[DFT-r2SCAN] TiWMoCr (space group F-43m): Fermi-level DOS including spin-orbit effects = 0.80 per eV per atom
[r2SCAN+U] YFe2O5 (space group Cmc2_1, No. 36): density = 4.47 g/cm^3, energy above the lowest-energy combination of other phases = 161 meV atom⁻¹
[r2SCAN+SOC] MgTiN2 (space group R-3m, No. 166), n-type conduction (remark: The undoped crystal's own electrons and holes change the coefficient by 10 μV/K or more up to 10¹⁸ per cm³ at 600 K and up to 10¹⁹ at 900 K, and the second set's often at heavier doping and lower temperature too. Those values hang on the gap, and on giving electrons and holes the same relaxation time. r2SCAN usually makes a gap too narrow. HSE06 gives these bands a gap of 1.27 eV): thermopower S with 1e+18 carriers/cm³ at 300 K = -526 μV K⁻¹, thermopower S with 1e+19 carriers/cm³ at 300 K = -329 μV K⁻¹, thermopower S with 1e+20 carriers/cm³ at 300 K = -149 μV K⁻¹, thermopower S with 1e+21 carriers/cm³ at 300 K = -42 μV K⁻¹
[DFT-HSE06] SrLaNiRuO6 (space group Pc, No. 7): calculated E_g (direct) = 2.70 eV
[mBEEF] ScIBr (space group P2_1/m, No. 11), nanosheet, number of layers: 3 (remark: doubtful: the cells may differ in a second way, such as a distortion that only some of them made, so their differences needn't come from the stated change): near-Fermi-level density of states (DOS, window half-width ≈ 0.2 eV) = 0.723 states/eV per atom
[r2SCAN+rVV10] NiV2Te6 (space group C2/m, No. 12): maximum local spin magnetic moment μ_spin within a sphere = 0.82 μ_B
[DFT-r2SCAN] Ba2Mg3F10 (space group C2/m, No. 12), neutral fluorine vacancy defect, 4i site at (0.26, 0, 0.72), F-rich conditions: formation energy E_f = 6.90 eV
[r2SCAN+rVV10] ordered Cd0.5Zn0.5Te0.5Se0.5 (space group R3m, No. 160), (11-20) surface plane, CdZnTeSe-terminated, with CdZnTeSe beneath: change in distance of the outermost Cd atoms from the slab midplane on relaxation = -0.54 Å, change in distance of the outermost Zn atoms from the slab midplane on relaxation = -0.52 Å, change in distance of the outermost Te atoms from the slab midplane on relaxation = 0.21 Å, change in distance of the outermost Se atoms from the slab midplane on relaxation = 0.19 Å
[DFT (LDA)] YAgS2 (space group C2/m, No. 12): CBM effective mass = 0.84 m_e
[DFT-r2SCAN] Zr6CuBi2 (space group P-62m, No. 189), neutral zirconium vacancy defect, Wyckoff 3f, x = 0.4, y = 0, z = 0, zirconium-rich growth conditions: unrelaxed formation energy E_f = 2.63 eV, change in total magnetic moment = 0.0 μ_B
[optB88-vdW] CaZrO3 (space group Pm-3m, No. 221), in the unit cell of CaGeO3 (remark: doubtful: the result may have an error that comes from the set-up or the analysis): softest optical mode frequency at q = 0 (negative if unstable) = -408.8 cm⁻¹
[DFT-r2SCAN] CoNi5Mg2C2 (space group I4/mmm, No. 139) (remark: doubtful): Debye temperature (elastic) = 520.4 K
[r2SCAN+rVV10] a-Zr0.76Hf0.14Ta0.1O2.05 (remark: a learned potential made the glass): harmonic specific heat at 500 K = 0.468 J g⁻¹ K⁻¹, harmonic specific heat at 600 K = 0.484 J g⁻¹ K⁻¹
[DFT-PBEsol] Ag2POF5 (space group Imm2, No. 44): softest optical mode frequency at q = 0 (negative if unstable) = -32.96 cm⁻¹
[DD-RSH-CAM] wurtzite AlN, substitutional tungsten on the aluminum site: (-/0) level relative to the valence band maximum = 5.34 eV, (-/0) level's depth below the conduction band minimum = 1.13 eV
[DFT-r2SCAN] Ta2WTi (space group Fm-3m, No. 225), in the unit cell of Ta2WCu: near-Fermi-level density of states (DOS, window half-width ≈ 0.2 eV) = 1.317 states/eV per atom, avg. Fermi velocity v_F = 4.998 10⁵ m/s
[DFT-r2SCAN] LaReCdH6 (space group F-43m): CBM effective mass = 0.88 m_e
[r2SCAN+U] AgFeF4 (space group Cmcm, No. 63): Bader partial charge averaged over Ag sites = 0.83 e, Bader partial charge averaged over Fe sites = 2.15 e, Bader partial charge averaged over F sites = -0.74 e
[DFT-r2SCAN] usovite (Ba2CaMgAl2F14), evaluated at temperature T = 300 K: frequency below which phonons contribute 50% of κ_L in 100 nm grains = 54 cm⁻¹, frequency below which phonons contribute 90% of κ_L in 100 nm grains = 316 cm⁻¹
[a fit to the RPA's screening (on r2SCAN's bands)] Na3GeTe3 (space group C2/c, No. 15): range-separation parameter μ = 1.05 Å⁻¹
[DFT-r2SCAN] ordered LiMg0.5Cd0.5Bi (space group P-4m2, No. 115): G_VRH = 22.63 GPa, polycrystalline Young's modulus (Hill) = 56.08 GPa, stiffness matrix element C11 = 69.20 GPa, stiffness matrix element C12 = 15.01 GPa, stiffness matrix element C13 = 23.70 GPa
[r2SCAN+rVV10] Ba5Sb3F (space group I4/mcm, No. 140), (112) surface plane, terminated by a half-occupied layer of Ba2F2, with Ba beneath: change in distance of the outermost Ba atoms from the slab midplane on relaxation = -0.40 Å, change in distance of the outermost F atoms from the slab midplane on relaxation = -0.20 Å
[r2SCAN+rVV10] In2GeS (space group I-42d), at 300 K: frequency below which phonons contribute 50% of κ_L in 100 nm grains = 48 cm⁻¹, frequency below which phonons contribute 90% of κ_L in 100 nm grains = 112 cm⁻¹
[DFT-HSE06] Be2Zn3Se3Te2 (space group Cm, No. 8): formation energy from the elements = -0.72 eV per atom